TbSb in Fm-3m, holes by r2SCAN + SOC (remark: The undoped crystal's own electrons and holes change the coefficient by 10 μV/K or more up to 10²¹ per cm³ at 300 K, up to 10²¹ at 600 K and up to 10²¹ at 900 K, and the second set's often at heavier doping and lower temperature too. Those values, of which some even have their sign reversed, hang on the overlap, and on giving electrons and holes the same relaxation time. r2SCAN can close a real gap. In the DFT code and without spin-orbit coupling, HSE06 gives these bands no gap) -> Seebeck coefficient at 900 K and a carrier concentration of 1e+18 cm⁻³ -18 μV K⁻¹, Seebeck coefficient at 900 K and a carrier concentration of 1e+19 cm⁻³ -17 μV K⁻¹, Seebeck coefficient at 900 K and a carrier concentration of 1e+20 cm⁻³ -16 μV K⁻¹, Seebeck coefficient at 900 K and a carrier concentration of 1e+21 cm⁻³ 11 μV K⁻¹
HfP2O6F2 in P-3m1, holes by HSE06 + SOC -> Seebeck coefficient at 900 K and a carrier concentration of 1e+18 cm⁻³ 749 μV K⁻¹, Seebeck coefficient at 900 K and a carrier concentration of 1e+19 cm⁻³ 551 μV K⁻¹, Seebeck coefficient at 900 K and a carrier concentration of 1e+20 cm⁻³ 353 μV K⁻¹, Seebeck coefficient at 900 K and a carrier concentration of 1e+21 cm⁻³ 157 μV K⁻¹
indium(I) tetrafluoroborate in Pmn2_1, electrons in the conduction band by HSE06 + SOC -> Seebeck coefficient at 900 K and a carrier concentration of 1e+18 cm⁻³ -731 μV K⁻¹, Seebeck coefficient at 900 K and a carrier concentration of 1e+19 cm⁻³ -533 μV K⁻¹, Seebeck coefficient at 900 K and a carrier concentration of 1e+20 cm⁻³ -337 μV K⁻¹, Seebeck coefficient at 900 K and a carrier concentration of 1e+21 cm⁻³ -154 μV K⁻¹
PtP2O6F2 in P-3, electrons by HSE06 + SOC (remark: The electrons are so heavy that they may hop rather than move in bands, which the calculation assumes) -> Seebeck coefficient at 900 K and a carrier concentration of 1e+18 cm⁻³ -889 μV K⁻¹, Seebeck coefficient at 900 K and a carrier concentration of 1e+19 cm⁻³ -691 μV K⁻¹, Seebeck coefficient at 900 K and a carrier concentration of 1e+20 cm⁻³ -492 μV K⁻¹, Seebeck coefficient at 900 K and a carrier concentration of 1e+21 cm⁻³ -292 μV K⁻¹
Cs2Mg(H2P2O7)2·2H2O in P-1, hole transport by r2SCAN + SOC (remark: The holes are so heavy that they may hop rather than move in bands, which the calculation assumes) -> Seebeck coefficient at 900 K and a carrier concentration of 1e+18 cm⁻³ 838 μV K⁻¹, Seebeck coefficient at 900 K and a carrier concentration of 1e+19 cm⁻³ 639 μV K⁻¹, Seebeck coefficient at 900 K and a carrier concentration of 1e+20 cm⁻³ 441 μV K⁻¹, Seebeck coefficient at 900 K and a carrier concentration of 1e+21 cm⁻³ 242 μV K⁻¹
mixed-valence perovskite CsAuI3, hole transport by r2SCAN + SOC (remark: The undoped crystal's own electrons and holes change the coefficient by 10 μV/K or more up to 10¹⁹ per cm³ at 600 K and up to 10¹⁹ at 900 K, and the second set's often at heavier doping and lower temperature too. Those values, of which some even have their sign reversed, hang on the gap, and on giving electrons and holes the same relaxation time. r2SCAN usually makes a gap too narrow. HSE06 gives these bands a gap of 0.73 eV) -> Seebeck coefficient at 900 K and a carrier concentration of 1e+18 cm⁻³ -46 μV K⁻¹, Seebeck coefficient at 900 K and a carrier concentration of 1e+19 cm⁻³ 136 μV K⁻¹, Seebeck coefficient at 900 K and a carrier concentration of 1e+20 cm⁻³ 241 μV K⁻¹, Seebeck coefficient at 900 K and a carrier concentration of 1e+21 cm⁻³ 83 μV K⁻¹
Cu2ZnSiTe2Se2 in Fmm2, hole transport by r2SCAN + SOC (remark: The undoped crystal's own electrons and holes change the coefficient by 10 μV/K or more up to 10¹⁹ per cm³ at 600 K and up to 10¹⁹ at 900 K, and the second set's often at heavier doping and lower temperature too. Those values, of which some even have their sign reversed, hang on the gap, and on giving electrons and holes the same relaxation time. r2SCAN usually makes a gap too narrow. HSE06 gives these bands a gap of 0.85 eV) -> Seebeck coefficient at 900 K and a carrier concentration of 1e+18 cm⁻³ -55 μV K⁻¹, Seebeck coefficient at 900 K and a carrier concentration of 1e+19 cm⁻³ 132 μV K⁻¹, Seebeck coefficient at 900 K and a carrier concentration of 1e+20 cm⁻³ 278 μV K⁻¹, Seebeck coefficient at 900 K and a carrier concentration of 1e+21 cm⁻³ 134 μV K⁻¹
CaPO3F·2H2O in P-1, electrons in the conduction band by r2SCAN + SOC -> Seebeck coefficient at 900 K and a carrier concentration of 1e+18 cm⁻³ -555 μV K⁻¹, Seebeck coefficient at 900 K and a carrier concentration of 1e+19 cm⁻³ -358 μV K⁻¹, Seebeck coefficient at 900 K and a carrier concentration of 1e+20 cm⁻³ -173 μV K⁻¹
TiGe2O6 in C2/c, electrons in the conduction band by r2SCAN + SOC -> Seebeck coefficient at 900 K and a carrier concentration of 1e+18 cm⁻³ -837 μV K⁻¹, Seebeck coefficient at 900 K and a carrier concentration of 1e+19 cm⁻³ -639 μV K⁻¹, Seebeck coefficient at 900 K and a carrier concentration of 1e+20 cm⁻³ -441 μV K⁻¹, Seebeck coefficient at 900 K and a carrier concentration of 1e+21 cm⁻³ -247 μV K⁻¹
delafossite silver aluminium oxide in R-3m, electrons in the conduction band by r2SCAN + SOC -> Seebeck coefficient at 900 K and a carrier concentration of 1e+18 cm⁻³ -590 μV K⁻¹, Seebeck coefficient at 900 K and a carrier concentration of 1e+19 cm⁻³ -393 μV K⁻¹, Seebeck coefficient at 900 K and a carrier concentration of 1e+20 cm⁻³ -206 μV K⁻¹, Seebeck coefficient at 900 K and a carrier concentration of 1e+21 cm⁻³ -72 μV K⁻¹
Ca3PbH2 in Cmcm, electrons in the conduction band by HSE06 + SOC -> Seebeck coefficient at 900 K and a carrier concentration of 1e+18 cm⁻³ -128 μV K⁻¹, Seebeck coefficient at 900 K and a carrier concentration of 1e+19 cm⁻³ -186 μV K⁻¹, Seebeck coefficient at 900 K and a carrier concentration of 1e+20 cm⁻³ -133 μV K⁻¹
TaNiTe5 in Cmcm, hole transport by HSE06 + SOC -> Seebeck coefficient at 900 K and a carrier concentration of 1e+18 cm⁻³ -4 μV K⁻¹, Seebeck coefficient at 900 K and a carrier concentration of 1e+19 cm⁻³ -4 μV K⁻¹, Seebeck coefficient at 900 K and a carrier concentration of 1e+20 cm⁻³ -4 μV K⁻¹, Seebeck coefficient at 900 K and a carrier concentration of 1e+21 cm⁻³ -5 μV K⁻¹
rocksalt magnesium selenide in Fm-3m, hole transport by HSE06 + SOC -> Seebeck coefficient at 900 K and a carrier concentration of 1e+18 cm⁻³ 729 μV K⁻¹, Seebeck coefficient at 900 K and a carrier concentration of 1e+19 cm⁻³ 531 μV K⁻¹, Seebeck coefficient at 900 K and a carrier concentration of 1e+20 cm⁻³ 336 μV K⁻¹, Seebeck coefficient at 900 K and a carrier concentration of 1e+21 cm⁻³ 165 μV K⁻¹
ordered Hg0.5Zn0.5Se in Pmn2_1, hole transport by r2SCAN + SOC (remark: The undoped crystal's own electrons and holes change the coefficient by 10 μV/K or more up to 10¹⁹ per cm³ at 600 K and up to 10¹⁹ at 900 K, and the second set's often at heavier doping and lower temperature too. Those values, of which some even have their sign reversed, hang on the gap, and on giving electrons and holes the same relaxation time. r2SCAN usually makes a gap too narrow) -> Seebeck coefficient at 900 K and a carrier concentration of 1e+18 cm⁻³ -120 μV K⁻¹, Seebeck coefficient at 900 K and a carrier concentration of 1e+19 cm⁻³ 225 μV K⁻¹, Seebeck coefficient at 900 K and a carrier concentration of 1e+20 cm⁻³ 252 μV K⁻¹, Seebeck coefficient at 900 K and a carrier concentration of 1e+21 cm⁻³ 107 μV K⁻¹
Cu2MgSiSe2S2 in C2, hole transport by r2SCAN + SOC -> Seebeck coefficient at 900 K and a carrier concentration of 1e+18 cm⁻³ 800 μV K⁻¹, Seebeck coefficient at 900 K and a carrier concentration of 1e+19 cm⁻³ 602 μV K⁻¹, Seebeck coefficient at 900 K and a carrier concentration of 1e+20 cm⁻³ 405 μV K⁻¹, Seebeck coefficient at 900 K and a carrier concentration of 1e+21 cm⁻³ 219 μV K⁻¹
SrZn(CO3)2 in R-3, hole transport by r2SCAN + SOC -> Seebeck coefficient at 900 K and a carrier concentration of 1e+18 cm⁻³ 859 μV K⁻¹, Seebeck coefficient at 900 K and a carrier concentration of 1e+19 cm⁻³ 660 μV K⁻¹, Seebeck coefficient at 900 K and a carrier concentration of 1e+20 cm⁻³ 462 μV K⁻¹, Seebeck coefficient at 900 K and a carrier concentration of 1e+21 cm⁻³ 265 μV K⁻¹